First-principles data

CdGaInSrZn (C2) was studied in DFT (LDA) (remark: doubtful: it includes the strain energy of another functional's geometry), where its energy of mixing from SrZnInGa2 and SrZnInCd2 in the Imm2 structure equals 24.76 meV/atom.